Simulation summary

Calculations on GaSnSb (I4mm) (gap: HSE06, wavelength: 193, period: 100, width: 30, height: 150) with r2SCAN+rVV10, with independent particles yield a thin-film refractive index (n) at λ = 193 nm of 0.43 and an imaginary refractive index k of the film at 193 nm of 2.24.